{"compound": "Ca3Cu2Al7", "space_group": "R-3m", "method": "r²SCAN", "unit cell volume (hexagonal axes) [Å³]": 685.8, "number of atoms in the cell": 36, "volume per atom [Å³]": 19.05}
{"compound": "Cs3OI", "space_group": "P63/mmc", "method": "r²SCAN+rVV10", "unit cell volume [Å³]": 389.0, "number of atoms in the cell": 10}
{"compound": "Li7Zr16N24", "space_group": "Pmmm", "method": "r²SCAN", "unit cell volume (Z = 1) [Å³]": 563.1, "volume per atom [Å³]": 11.98}
{"compound": "Co4Pt3", "space_group": "I4/mmm", "method": "r²SCAN", "unit cell volume (Z = 2) [Å³]": 180.3}
{"compound": "double perovskite lanthanum zinc titanate", "method": "r²SCAN", "unit cell volume (Z = 2) [Å³]": 248.2}
{"compound": "InGaTe2", "space_group": "I4/mcm", "method": "HSE06", "unit cell volume [Å³]": 490.7, "number of formula units Z": 4}
{"compound": "Zn4TeO7", "space_group": "F-43m", "method": "r²SCAN", "unit cell volume (48 atoms) [Å³]": 626.4}
{"compound": "SrPo(BO3)2", "space_group": "R-3", "method": "r²SCAN", "unit cell volume (hexagonal axes, 30 atoms) [Å³]": 395.7}
{"compound": "MgHfPd2", "space_group": "Fm-3m", "method": "LDA", "unit cell volume (Z = 4) [Å³]": 259.4, "volume per atom [Å³]": 16.21}
{"compound": "Cd2Hg3SSe4", "space_group": "R3m", "method": "r²SCAN", "unit cell volume (hexagonal axes) [Å³]": 856.4, "number of formula units Z": 3}
{"compound": "CoGa6O", "space_group": "P21/c", "method": "r²SCAN", "unit cell volume [Å³]": 1037, "number of formula units Z": 8}
{"compound": "Hf3TiO8", "space_group": "P-4m2", "method": "PBEsol", "unit cell volume [Å³]": 126.9, "number of atoms in the cell": 12}
{"compound": "iron(II) metasilicate orthopyroxene", "method": "HSEsol", "unit cell volume (80 atoms) [Å³]": 860.8, "volume per atom [Å³]": 10.76}
{"compound": "TaMoSi2C4", "space_group": "P3m1", "method": "MACE-MPA-0 (machine-learned potential)", "unit cell volume [Å³]": 96.45, "number of formula units Z": 1}
{"compound": "Ti3Pd2Zn", "space_group": "P4mm", "method": "r²SCAN", "unit cell volume (6 atoms) [Å³]": 93.00}
{"compound": "Sr2Pd2SbAs", "space_group": "C2/m", "method": "HSE06", "unit cell volume [Å³]": 614.8, "number of atoms in the cell": 24}
{"compound": "CoPt2Te4", "space_group": "C2/m", "method": "r²SCAN+rVV10", "unit cell volume (28 atoms) [Å³]": 642.0}
{"compound": "LaZrNi2Ge2", "space_group": "P-3m1", "method": "r²SCAN", "unit cell volume [Å³]": 110.3, "number of atoms in the cell": 6, "volume per atom [Å³]": 18.38}
{"compound": "U2Pt3Al", "space_group": "P63/mmc", "method": "r²SCAN", "unit cell volume (Z = 2) [Å³]": 220.2}
{"compound": "InGa3TeSe3", "space_group": "P3m1", "method": "r²SCAN+D4", "unit cell volume [Å³]": 218.7, "number of atoms in the cell": 8}
{"compound": "InAl2As2Sb", "space_group": "Cm", "method": "PBEsol", "unit cell volume (12 atoms) [Å³]": 317.5}
{"compound": "Mg3Au2Zn4", "space_group": "C2/m", "method": "r²SCAN", "unit cell volume (Z = 2) [Å³]": 317.5}
{"compound": "YTaN2", "space_group": "P63/mmc", "method": "TM", "unit cell volume [Å³]": 96.19, "number of formula units Z": 2}
{"compound": "LiInTe2 (lithium indium ditelluride)", "space_group": "P3m1", "method": "MACE-MPA-0 (machine-learned potential)", "unit cell volume [Å³]": 135.0, "number of atoms in the cell": 4}
{"compound": "Ge2NCl", "space_group": "Pmn21", "method": "LDA", "unit cell volume [Å³]": 131.1, "number of formula units Z": 2}
{"compound": "MgTaIrZn", "space_group": "F-43m", "method": "r²SCAN+SOC", "unit cell volume [Å³]": 248.2, "number of atoms in the cell": 16, "volume per atom [Å³]": 15.51}
{"compound": "alpha-CdSO4", "space_group": "Pmn21", "method": "B3LYP", "unit cell volume (Z = 2) [Å³]": 156.1}
{"compound": "Ta2W2As", "space_group": "Imm2", "method": "r²SCAN", "unit cell volume (20 atoms) [Å³]": 338.8}
{"compound": "CaCdGa3", "space_group": "I-4m2", "method": "PBEsol", "unit cell volume (10 atoms) [Å³]": 204.9}
{"compound": "Ba2Mg", "space_group": "I4/mmm", "method": "r²SCAN", "unit cell volume [Å³]": 303.4, "number of formula units Z": 2}
{"compound": "TiV3NiZn", "space_group": "I4/mmm", "method": "BEEF-vdW", "unit cell volume [Å³]": 328.6, "number of atoms in the cell": 24, "volume per atom [Å³]": 13.69}
{"compound": "ThNi2Si2", "space_group": "I4/mmm", "method": "PET-OMat-S (machine-learned potential)", "unit cell volume [Å³]": 158.7, "number of atoms in the cell": 10}